Calculated properties

At the r²SCAN level, orthorhombic Ca2PdZn5 (space group Cmcm, No. 63) shows a L* of 89, a redness (a*) of -1, a CIELAB b* of 3 and a C* (CIELAB color) of 3.

At the r²SCAN level, tetragonal La2MgRh3Ge4 (space group P-4m2, No. 115) shows a L* of 72, a redness (a*) of 4, a CIELAB b* of 4 and a C* (CIELAB color) of 6.

At the r²SCAN level, YPt2Cu3 (space group Imm2) shows a L* of 81, a redness (a*) of 0.00, a CIELAB b* of 3 and a C* (CIELAB color) of 3.

According to r²SCAN, orthorhombic CaCu2P4 (space group Fddd, No. 70) has a L* of 71, a redness (a*) of -3, a CIELAB b* of -2 and a C* (CIELAB color) of 4.

According to r²SCAN, Ba3Pd7Ga2 (space group R-3m) has a L* of 76, a redness (a*) of 0.00, a CIELAB b* of -1 and a C* (CIELAB color) of 1.

At the r²SCAN level, Ca2Rh4InSb3 (space group P-4m2) shows a L* of 78, a redness (a*) of -2, a CIELAB b* of 10 and a C* (CIELAB color) of 10.

At the r²SCAN level, orthorhombic La2Ni2Si (space group Immm, No. 71) shows a L* of 79, a redness (a*) of 1, a CIELAB b* of 1 and a C* (CIELAB color) of 2.

According to r²SCAN, orthorhombic BaAg2ZnIn (space group Imm2, No. 44) has a L* of 84, a redness (a*) of 3, a CIELAB b* of 3 and a C* (CIELAB color) of 4.

According to r²SCAN, orthorhombic Mg5AgAu2 (space group Pbam, No. 55) has a L* of 92, a redness (a*) of 3, a CIELAB b* of 2 and a C* (CIELAB color) of 4.

At the r²SCAN level, hexagonal ZrPtSn (space group P63mc, No. 186) shows a L* of 77, a redness (a*) of -2, a CIELAB b* of 5 and a C* (CIELAB color) of 5.

According to r²SCAN, tetragonal MnPtAu2 (space group P4/mmm, No. 123) has a L* of 83, a redness (a*) of 2, a CIELAB b* of 0.00 and a C* (CIELAB color) of 2.

At the r²SCAN level, trigonal TiVC (space group P3m1, No. 156) shows a L* of 76, a redness (a*) of 1, a CIELAB b* of 3 and a C* (CIELAB color) of 3.

At the r²SCAN level, monoclinic Y6C2S (space group C2/m, No. 12) shows a L* of 64, a redness (a*) of 2, a CIELAB b* of 6 and a C* (CIELAB color) of 6.

At the r²SCAN level, monoclinic Sc6GeC2S3 (space group C2/m, No. 12) shows a L* of 67, a redness (a*) of -1, a CIELAB b* of 1 and a C* (CIELAB color) of 2.

At the r²SCAN level, orthorhombic CaRh2Ga3 (space group Cmcm, No. 63) shows a L* of 79, a redness (a*) of -2, a CIELAB b* of 12 and a C* (CIELAB color) of 12.

At the r²SCAN level, TiP-type hafnium monophosphide shows a L* of 77, a redness (a*) of -3, a CIELAB b* of 9 and a C* (CIELAB color) of 10.

According to r²SCAN, tetragonal HfNb2Ge2 (space group P4/mbm, No. 127) has a L* of 77, a redness (a*) of 1, a CIELAB b* of 3 and a C* (CIELAB color) of 3.

At the r²SCAN+rVV10 level, tetragonal SrCuTe2Se4 (space group I-42m, No. 121) shows a L* of 68, a redness (a*) of 1, a CIELAB b* of 5 and a C* (CIELAB color) of 5.

According to r²SCAN, hexagonal Sc2Mn3Ni (space group P63/mmc, No. 194) has a L* of 78, a redness (a*) of 2, a CIELAB b* of 2 and a C* (CIELAB color) of 3.

According to r²SCAN, cubic TiFeZn4 (space group F-43m, No. 216) has a L* of 81, a redness (a*) of 1, a CIELAB b* of 15 and a C* (CIELAB color) of 15.

At the r²SCAN level, tetragonal MgTi2Ga2 (space group P4/mbm, No. 127) shows a L* of 77, a redness (a*) of -3, a CIELAB b* of 4 and a C* (CIELAB color) of 5.

According to r²SCAN+rVV10, spinel ZnSc2Te4 has a L* of 69, a redness (a*) of -1, a CIELAB b* of 11 and a C* (CIELAB color) of 11.

At the r²SCAN level, tetragonal ScPd6Tl (space group P4/mmm, No. 123) shows a L* of 80, a redness (a*) of 2, a CIELAB b* of -4 and a C* (CIELAB color) of 5.

At the r²SCAN level, monoclinic AgAu4Zn (space group C2/m, No. 12) shows a L* of 91, a redness (a*) of -2, a CIELAB b* of 31 and a C* (CIELAB color) of 31.